Calculated properties

FeHf2Si2 (space group C2/m) was studied in r2SCAN, where its formation energy relative to the convex hull equals 8 meV atom⁻¹, its cohesive energy Ec equals 6.09 eV/atom, its D(EF) equals 0.45 per eV per atom, its bare Sommerfeld coefficient equals 5.25 mJ/(mol K²), its ρ_calc equals 9.95 g/cm3 and its ΔEf with SOC equals -0.747 eV/atom.
Within PBEsol+DMFT, CoAg3Ti2Al2 (space group C222) is found to have an electronic heat capacity coefficient of 11.784 mJ/(mol K²).
Within PBEsol+DMFT, ordered MoS0.5Te1.5 (space group P3m1) is found to have an electronic heat capacity coefficient of 0.636 mJ/(mol K²).
Al4Co2Ir (space group R-3m) was studied in PBEsol+DMFT, where its electronic heat capacity coefficient equals 15.582 mJ/(mol K²).
Within r2SCAN, SrSiTeO6 (space group P312) is found to have an isochoric heat capacity CV at T = 50 K of 20.7 J/(mol K), an isochoric heat capacity CV at T = 100 K of 54.9 J/(mol K), an isochoric heat capacity CV at T = 200 K of 113.4 J/(mol K), an isochoric heat capacity CV at T = 298 K of 153.9 J/(mol K), an isochoric heat capacity CV at T = 600 K of 201.6 J/(mol K) and an isochoric heat capacity CV at T = 1000 K of 215.1 J/(mol K).
Ag2HgGeTe2S2 (space group Fmm2) was studied in r2SCAN+rVV10, where its formation energy relative to the convex hull equals 71 meV atom⁻¹, its cohesive energy Ec equals 2.94 eV/atom, its D(EF) equals 0.01 per eV per atom, its bare Sommerfeld coefficient equals 0.16 mJ/(mol K²), its ρ_calc equals 6.20 g/cm3 and its ΔEf with SOC equals -0.149 eV/atom.
Within r2SCAN, NbWPd (space group P4/nmm) is found to have a formation energy relative to the convex hull of 61 meV atom⁻¹, a cohesive energy Ec of 6.35 eV/atom, a D(EF) of 0.50 per eV per atom, a bare Sommerfeld coefficient of 3.57 mJ/(mol K²), a ρ_calc of 13.06 g/cm3 and a ΔEf with SOC of -0.178 eV/atom.
Within PBEsol+DMFT, MoTi3HfSe10 (space group P3m1) is found to have an electronic heat capacity coefficient of 9.63 mJ/(mol K²).
Within r2SCAN, ordered Si0.5Ge0.5 (space group I2_12_12_1) is found to have a lowest ω_opt(Γ) (< 0 if imaginary) of 106.8 cm^-1, an average linear thermal expansion coefficient at 300 K of 4.034 ppm/K, an overall Grueneisen parameter (T = 300 K) of 0.616, a constant-pressure heat capacity at 300 K of 21.44 J/(mol K) and an absolute entropy at 298.15 K of 24.78 J/(mol K).
MoAg3I2Cl6 (space group C2/m) was studied in r2SCAN+U+rVV10, where its formation energy relative to the convex hull equals 72 meV atom⁻¹, its D(EF) equals 0.36 per eV per atom, its bare Sommerfeld coefficient equals 10.2 mJ/(mol K²) and its ρ_calc equals 4.70 g/cm3.
Sn7CrO16 (space group R-3) was studied in harmonic phonons (r2SCAN, with PBEsol+U's Born charges), where its high-to-low edge ratio of the lowest-lying vibrational band gap at the r2SCAN level (1 if no gap opens) equals 1, its r2SCAN-calculated energy of zero-point motion equals 71.1 meV atom⁻¹, its phonon entropy at 298 K calculated with r2SCAN equals 420 J/(mol K) and its harmonic heat capacity at 298 K by r2SCAN equals 444 J/(mol K).
Within r2SCAN, AlRuZr (space group Cmcm) is found to have a formation energy relative to the convex hull of 65 meV atom⁻¹, a cohesive energy Ec of 5.88 eV/atom, a D(EF) of 0.54 per eV per atom, a bare Sommerfeld coefficient of 3.81 mJ/(mol K²) and a ρ_calc of 7.08 g/cm3.
BiCo2MgO6 (space group R3) (at 4 GPa) was studied in PBEsol+DMFT, where its electronic heat capacity coefficient equals 13.24 mJ/(mol K²).
Within r2SCAN, MnCr4 (space group I4/m) is found to have a formation energy relative to the convex hull of 35 meV atom⁻¹, a cohesive energy Ec of 3.40 eV/atom, a D(EF) of 0.58 per eV per atom, a bare Sommerfeld coefficient of 6.85 mJ/(mol K²) and a ρ_calc of 6.50 g/cm3.
GaZnMg6 (space group I4/mmm) was studied in r2SCAN, where its formation energy relative to the convex hull equals 54 meV atom⁻¹, its cohesive energy Ec equals 1.86 eV/atom, its D(EF) equals 0.36 per eV per atom, its bare Sommerfeld coefficient equals 6.80 mJ/(mol K²) and its ρ_calc equals 2.87 g/cm3.
Within r2SCAN, B2 AlPd is found to have an average linear thermal expansion coefficient at 300 K of 12.77 ppm/K, an overall Grueneisen parameter (T = 300 K) of 2.445, a constant-pressure heat capacity at 300 K of 47.90 J/(mol K) and an absolute entropy at 298.15 K of 64.48 J/(mol K).
Ba3Al2 (space group Cmmm) was studied in r2SCAN, where its formation energy relative to the convex hull equals 60 meV atom⁻¹, its cohesive energy Ec equals 2.81 eV/atom, its D(EF) equals 0.80 per eV per atom, its bare Sommerfeld coefficient equals 9.35 mJ/(mol K²) and its ρ_calc equals 3.55 g/cm3.
Ir2Rh2CoCa2B4 (space group Fmmm) was studied in r2SCAN, where its formation energy relative to the convex hull equals 45 meV atom⁻¹, its cohesive energy Ec equals 5.97 eV/atom, its D(EF) equals 0.34 per eV per atom, its bare Sommerfeld coefficient equals 8.8 mJ/(mol K²), its ρ_calc equals 8.94 g/cm3 and its ΔEf with SOC equals -0.618 eV/atom.
Within r2SCAN, AlMnPt2 (space group P4/mmm) is found to have a formation energy relative to the convex hull of 4 meV atom⁻¹, a cohesive energy Ec of 5.48 eV/atom, a D(EF) of 0.20 per eV per atom, a bare Sommerfeld coefficient of 1.88 mJ/(mol K²), a ρ_calc of 13.5 g/cm3 and a ΔEf with SOC of -0.905 eV/atom.
CoPt3Ni2Cu2Al8 (space group I4mm) was studied in PBEsol+DMFT, where its electronic heat capacity coefficient equals 24.11 mJ/(mol K²).
A (100) slab of ZnNiPtTi (space group I-4m2) (3.8 Å thick film) was studied in PBEsol+DMFT, where its electronic heat capacity coefficient equals 6.172 mJ/(mol K²).
ZnIr2Zr2 (space group Immm) was studied in r2SCAN, where its formation energy relative to the convex hull equals 81 meV atom⁻¹, its cohesive energy Ec equals 6.21 eV/atom, its D(EF) equals 0.84 per eV per atom, its bare Sommerfeld coefficient equals 9.90 mJ/(mol K²), its ρ_calc equals 11.75 g/cm3 and its ΔEf with SOC equals -0.793 eV/atom.
full-Heusler Ru2TiGe was studied in PBEsol, where its lowest ω_opt(Γ) (< 0 if imaginary) equals 209.6 cm^-1, its average linear thermal expansion coefficient at 300 K equals 7.178 ppm/K, its overall Grueneisen parameter (T = 300 K) equals 1.945, its constant-pressure heat capacity at 300 K equals 92.76 J/(mol K) and its absolute entropy at 298.15 K equals 108.28 J/(mol K).
Within PBEsol+DMFT, SnNi8 (space group I4/mmm) ((001) plane strained biaxially by -3%) is found to have an electronic heat capacity coefficient of 76.635 mJ/(mol K²).